DFT results

- Bi3Ga5O12 (Ia-3d): derived from HSE06, and from the study of self-trapping (r²SCAN, with the carrier's self-interaction removed), with any spin-orbit correction calculated band gap, with any spin-orbit shift, less the depth of the self-trapped electron's level 2.14 eV